Computed values

[r²SCAN] CaLaMg6 (space group Amm2): volume of the unit cell = 438.9 Å³, number of atoms in the cell = 16
[PET-OMAD-S (machine-learned potential)] antiperovskite Sc3BPb: conventional cell volume (Z = 1) = 99.15 Å³, volume per atom = 19.83 Å³
[r²SCAN+rVV10] PbBiSe2F (space group Pnma): volume of the conventional unit cell (Z = 4) = 524.4 Å³, volume per atom = 26.22 Å³
[r²SCAN] strontium diazide (Sr(N3)2) (space group P2_1/m): unit-cell volume = 199.9 Å³, number of formula units Z = 2, volume per atom = 14.28 Å³
[PBE] IrNiCu2Al4 (space group Pmmm): volume of the unit cell (8 atoms) = 105.8 Å³, volume per atom = 13.22 Å³
[vdW-DF-cx] SrMn2As2 (space group P-3m1): volume of the unit cell = 107.6 Å³, number of atoms in the cell = 5
[MACE-MPA-0 (machine-learned potential)] Ag3In3SnSb (space group Pmm2): conventional cell volume = 194.7 Å³, number of atoms in the cell = 8, volume per atom = 24.33 Å³
[PBEsol] LiCuIn2Se4 (space group I-42m): unit cell volume (16 atoms) = 396.7 Å³
[r²SCAN] BaCu2Sb2 (space group P4/nmm): conventional cell volume (10 atoms) = 236.1 Å³
[PET-OMat-S (machine-learned potential)] spinel zinc thiochromite: volume of the conventional unit cell = 1011 Å³, number of formula units Z = 8
[PBEsol] TiV3O8 (space group C2/m): cell volume = 235.3 Å³, number of formula units Z = 2
[HSE06] Rb4ICl7 (space group Amm2): unit cell volume = 962.1 Å³, number of atoms in the cell = 24
[r²SCAN] FeGa2Al6 (space group I4/mmm): volume of the conventional unit cell = 277.2 Å³, number of atoms in the cell = 18
[PET-OMat-S (machine-learned potential)] Au3NbS2Se2 (space group Cmm2): cell volume V = 448.2 Å³, number of formula units Z = 2
[PBEsol] HfZrMn3Ge4 (space group Fmm2): volume of the conventional unit cell = 536.3 Å³, number of atoms in the cell = 36, volume per atom = 14.90 Å³
[r²SCAN] barium tantalum gallium silicate (Ba3Ga3TaSi2O14) (space group P321): unit cell volume = 328.4 Å³, number of formula units Z = 1
[PBEsol] Ca2TiSnO6 (space group Fm-3m): unit cell volume = 486.5 Å³, number of atoms in the cell = 40
[r²SCAN+rVV10] anti-Ruddlesden–Popper Ba4As2O (space group I4/mmm): unit cell volume = 454.4 Å³, number of formula units Z = 2
[HISS] Ba2PtHgN (space group P4/mmm): conventional cell volume (5 atoms) = 132.5 Å³
[PBE+D3(BJ)] TaWMo2Se8 (space group Pmm2): volume of the conventional unit cell = 241.1 Å³, number of formula units Z = 1, volume per atom = 20.09 Å³
[SevenNet-0+D3(BJ) (machine-learned potential)] CsLuS2 (space group R-3m): unit-cell volume (hexagonal axes) = 326.9 Å³, number of atoms in the cell = 12, volume per atom = 27.25 Å³
[r²SCAN+rVV10] RaYAuSe3 (space group Cmcm): unit cell volume = 655.4 Å³, number of atoms in the cell = 24
[PBEsol] VWAl (space group I4mm): unit cell volume (6 atoms) = 87.33 Å³
[SevenNet-l3i5 (machine-learned potential)] Hg3Ag (space group Pmm2) (remark: doubtful: it relaxed to a cell whose proportions differ from the given one's by over 8%): unit cell volume = 96.67 Å³, number of formula units Z = 1